## K2BaMo2O8 in R-3m, rhombohedral
CHGNet 0.3.0 (machine-learned potential) results
cell volume V (hexagonal axes, Z = 3): 708.4 Å³

## SrLaMnFeO6 in Pmma, orthorhombic
r2SCAN+U results
volume of the conventional unit cell: 463.6 Å³
number of formula units Z: 4